{"formula": "CdIn4As4Se", "sg": "R3m", "xc": "DFT-HSE06", "unit cell volume (hexagonal axes, 30 atoms) [Å³]": 858.6, "volume per atom [Å³]": 28.62}
{"formula": "orthorhombic Ga4AsSb3", "sg": "Amm2, no. 38", "xc": "MS-PBEl", "unit cell volume [Å³]": 444.3, "number of formula units Z": 2, "volume per atom [Å³]": 27.77}
{"formula": "orthorhombic PtBiTe", "sg": "Pmn2_1, no. 31", "xc": "r2SCAN+rVV10", "unit cell volume [Å³]": 156.3, "number of atoms in the cell": 6}
{"formula": "cubic SnPd2Lu", "sg": "Fm-3m, no. 225", "xc": "DFT-PBEsol", "unit cell volume (Z = 4) [Å³]": 290.4}